{"compound": "CdCl2/MoTe2 heterobilayer", "method": "HSE06 with r2SCAN's spin-orbit shift", "computed band gap Eg of MoTe2 [eV]": 1.37, "computed band gap Eg of CdCl2 [eV]": 5.39}
{"compound": "SrFI/WSTe heterobilayer", "method": "HSE06 with r2SCAN's spin-orbit shift", "computed band gap Eg of WSTe [eV]": 1.65, "computed band gap Eg of SrFI [eV]": 5.42}
{"compound": "PtSSe/arsenene heterobilayer", "method": "HSE06 with r2SCAN's spin-orbit shift", "computed band gap Eg of arsenene [eV]": 2.12, "computed band gap Eg of PtSSe [eV]": 2.11}
{"compound": "HfS3/HfS2 heterobilayer", "method": "HSE06 with r2SCAN's spin-orbit shift", "computed band gap Eg of HfS2 [eV]": 2.007, "computed band gap Eg of HfS3 [eV]": 1.937}
{"compound": "PtSeTe on MoSeTe", "method": "HSE06 with r2SCAN's spin-orbit shift", "computed band gap Eg of MoSeTe [eV]": 1.592, "computed band gap Eg of PtSeTe [eV]": 1.131}
{"compound": "MoSSe on PtSeTe", "method": "HSE06 with r2SCAN's spin-orbit shift", "computed band gap Eg of PtSeTe [eV]": 1.13, "computed band gap Eg of MoSSe [eV]": 1.94}
{"compound": "MgAl2Se4/MoSTe heterobilayer", "method": "HSE06 with r2SCAN's spin-orbit shift", "computed band gap Eg of MoSTe [eV]": 1.490, "computed band gap Eg of MgAl2Se4 [eV]": 2.101}
{"compound": "MoSi2N4/GeS heterobilayer", "method": "HSE06 with r2SCAN's spin-orbit shift", "computed band gap Eg of GeS [eV]": 2.38, "computed band gap Eg of MoSi2N4 [eV]": 2.40}
{"compound": "PbO on MgAl2Se4", "method": "HSE06 with r2SCAN's spin-orbit shift", "computed band gap Eg of MgAl2Se4 [eV]": 2.10, "computed band gap Eg of PbO [eV]": 3.56}
{"compound": "HfSe2/Mo0.25W0.75S2 heterobilayer", "method": "HSE06 with r2SCAN's spin-orbit shift", "computed band gap Eg of Mo0.25W0.75S2 [eV]": 2.05, "computed band gap Eg of HfSe2 [eV]": 1.13}
{"compound": "MgI2/ZrNCl heterobilayer", "method": "HSE06 with r2SCAN's spin-orbit shift", "computed band gap Eg of ZrNCl [eV]": 2.88, "computed band gap Eg of MgI2 [eV]": 4.25}
{"compound": "PbI2/BiOBr heterobilayer", "method": "HSE06 with r2SCAN's spin-orbit shift", "computed band gap Eg of BiOBr [eV]": 3.08, "computed band gap Eg of PbI2 [eV]": 2.54}
{"compound": "Bi2Se3 on MoTe2", "method": "HSE06 with r2SCAN's spin-orbit shift", "remark": "unreliable, as it has next to no gap", "computed band gap Eg of MoTe2 [eV]": 1.37, "computed band gap Eg of Bi2Se3 [eV]": 0.915}
{"compound": "TeO2/PtO2 heterobilayer", "method": "HSE06 with r2SCAN's spin-orbit shift", "computed band gap Eg of PtO2 [eV]": 3.43, "computed band gap Eg of TeO2 [eV]": 3.67}
{"compound": "WS2 on HfS2", "method": "HSE06 with r2SCAN's spin-orbit shift", "computed band gap Eg of HfS2 [eV]": 2.01, "computed band gap Eg of WS2 [eV]": 2.04}
{"compound": "MoSTe/BiITe heterobilayer", "method": "HSE06 with r2SCAN's spin-orbit shift", "computed band gap Eg of BiITe [eV]": 1.17, "computed band gap Eg of MoSTe [eV]": 1.49}